Calculated properties

## wurtzite-derived magnesium germanium nitride
r²SCAN results
total magnetic moment per atom: 0.00 Bohr magnetons per atom

## HfNiSi (Pnma)
r²SCAN results
elastic compliance S11 at 0 K: 3.82 1/TPa
elastic compliance S22 at 0 K: 4.66 1/TPa
elastic compliance S33 at 0 K: 4.09 1/TPa
elastic compliance S12 at 0 K: -1.14 1/TPa
elastic compliance S13 at 0 K: -0.73 1/TPa
elastic compliance S23 at 0 K: -1.64 1/TPa

## Ba5B4O10F2 (C2/c)
r²SCAN results
specific heat cv at 298 K: 0.402 J g⁻¹ K⁻¹

## V2NiPt2Pd (Pmm2)
SevenNet-0 (machine-learned potential) results
remark: doubtful: it relaxed to a cell whose proportions differ from the given one's by over 8%
polycrystalline shear modulus in the Voigt-Reuss-Hill approximation: 47.71 GPa
VRH Young's modulus: 133.1 GPa
Γ-point frequency of the computational cell's topmost phonon branch: 257.7 1/cm
energy relative to the composition-weighted average of V2Pt3Pd and V2Ni3Pd in their Pmm2 forms: -20.39 meV atom⁻¹
ν_VRH: 0.395
longitudinal sound velocity vl (polycrystalline): 4.563 km s⁻¹

## DyIrSi3 (I4mm)
r²SCAN results
C11: 223 GPa
C12: 80.7 GPa
C13: 102 GPa
C33: 257 GPa
C44: 66.9 GPa
C66: 55.3 GPa

## La4MgIr (F-43m)
r²SCAN results
principal component of the electric field gradient at the magnesium site: 0.02 ×10²¹ V/m²

## MnInWO6 (P42nm)
r2SCAN+U results
first-order pressure coefficient of the electronic gap: -13.4 meV/GPa
calculated slope of Eg versus the natural logarithm of volume: 2.44 eV
calculated slope of the minimum direct gap vs. ln(V/V0): 2.44 eV
d(log moment)/d(log volume): 0.30
bulk modulus B: 182 GPa

## Rb2MgHF3 (Immm), (100) face, 4.0 Å thick film
r2SCAN+rVV10 results
calculated bandgap: 4.29 eV